Computed values

Mg₃PtGa (space group No. 14) by r²SCAN → ρ × λ (worst axis) 18.6 ×10⁻¹⁶ Ω m²